Calculated properties

r2SCAN predicts that orthorhombic BaCrVOS2 (space group Imma) has a net magnetic moment of 0.00 μB per formula unit. r2SCAN+rVV10 gives monoclinic Sr8P2N3 (space group C2/m) a total magnetic moment per formula unit of 0.87 μB. PBEsol gives orthorhombic CoPt4CuAl2 (space group Amm2) a net magnetic moment of 1.88 μB/formula unit. HSE06 predicts that CoPtF6 (space group R-3) has a magnetic moment per formula unit of 3.00 μB. PBE predicts that anticotunnite Mg2Si has a magnetic moment of 0.00 μB per formula unit. r2SCAN predicts that orthorhombic HfTa5Mo6 (space group Immm) has a total spin moment of 0.00 μB per formula unit. LDA+U gives monoclinic U2N3I3 (space group Pm) (remark: another spin order may be lower) a total spin moment per formula unit of 0.62 μB. r2SCAN predicts that monoclinic LiMg3Ga3Te8 (space group Pc) has a magnetic moment of 0.00 μB per formula unit. LDA predicts that hexagonal VAu3 (space group P6_3/mmc) (remark: not the ground state) has a magnetic moment per formula unit of 2.43 μB. PBE+U predicts that orthorhombic NiGaAlO4 (space group Imma) has a total magnetic moment of 0.00 μB/formula unit. HISS gives CuCoPd2As2 (space group P-4m2) (remark: doubtful: the cell isn't fully relaxed; another spin order may be lower) a magnetic moment of 1.71 μB/formula unit. r2SCAN predicts that tetragonal YNiC2 (space group P4/nmm) has a magnetic moment per formula unit of 0.00 μB. r2SCAN predicts that tetragonal Ba2PaZrO6 (space group P4/mmm) has a magnetic moment of 0.8 μB/formula unit. r2SCAN+rVV10 predicts that rhombohedral Ge2Se3 (space group R-3m) has a total magnetic moment per formula unit of 0.00 μB. rVV10 predicts that MnFe2Co (space group Cmmm) (remark: another spin order may be lower) has a net moment of 6.81 μB/formula unit. r2SCAN+D4 gives monoclinic YNbN2I2 (space group C2/m) a magnetic moment of 0.00 μB per formula unit. r2SCAN predicts that FeB-type YCu has a magnetic moment of 0.00 μB per formula unit. r2SCAN+rVV10 predicts that cubic Sn(NO3)2 (space group P2_13) has a total spin moment of 0.00 μB per formula unit. revPBE predicts that MAX-phase V2GeC has a total magnetic moment of 0.00 μB/formula unit. r2SCAN predicts that Ti2CoPd5 (space group Cmcm) has a total magnetic moment of 0.76 μB per formula unit. PBE predicts that tetragonal Ti2Rh5Cu2Al5 (space group P4mm) has a magnetic moment of 0.25 μB/formula unit. r2SCAN+rVV10 predicts that LaHfTaW2MoS10 (space group P21/m) has a total spin moment of 0.00 μB per formula unit. r2SCAN+rVV10 gives triclinic C6H20CuN4O6 (space group P-1) a magnetic moment per formula unit of 1.00 μB. r2SCAN gives Chevrel phase HoMo6S8 (remark: 4f moments left out) a magnetic moment per formula unit of 0.00 μB. r2SCAN predicts that cubic VCo2Al (space group Fm-3m) has a magnetic moment of 2.0 μB per formula unit. r2SCAN+rVV10 gives cubic Pd2HgPb (space group Fm-3m) a magnetic moment per formula unit of 0.00 μB. r2SCAN gives Ni2W4O11Te2 (space group I4/mmm) (remark: the magnetic order is undecided) a net magnetic moment of 1.12 μB per formula unit. PBE predicts that monoclinic Mn3CoB4 (space group Pm) has a magnetic moment of 5.86 μB/formula unit. r2SCAN+rVV10 gives tetragonal KIr2Sb2 (space group I4/mmm) a total spin moment of 0.00 μB per formula unit. r2SCAN+rVV10 predicts that orthorhombic TiGeSe3 (space group Fddd) has a net moment of 0.00 μB/formula unit. r2SCAN predicts that cubic HfCo4Ru (space group F-43m) has a net moment of 7.63 μB/formula unit. r2SCAN gives monoclinic Mg4Ta6Mo6InGeC9 (space group C2/m) a total spin moment of 0.00 μB per formula unit.